First-principles data

When FeIrZr2 [#123] is calculated with r2SCAN, the density of states at the Fermi level is 0.53 per eV per atom.
When Rh3IrAl4 [Pmmm] is calculated with r2SCAN, the shear modulus is 115 GPa, the Young's modulus (Y) is 294 GPa, the ν is 0.28, the volumetric mass density is 9.53 g/cc, the B is 224 GPa and the Ranganathan–Ostoja-Starzewski anisotropy index is 0.07.